Crystal	Symmetry	Case	Theory	Result
Cu2 Ge1 Hg1 S3 Se1	Cm	at T = 300 K	r2SCAN	phonon thermal conductivity along the a axis 1.8 W m-1 K-1; b-axis lattice thermal conductivity 1.8 W m-1 K-1; lattice thermal conductivity along the c axis 1.3 W m-1 K-1
Ag2 Cu1 Pd5	I4/mmm	-	r2SCAN	N_4d(E_F) of Pd in states/(eV·Pd atom) 0.92; N_3d(E_F) of Cu in states/(eV·Cu atom) 0.18; N_4d(E_F) of Ag in states/(eV·Ag atom) 0.16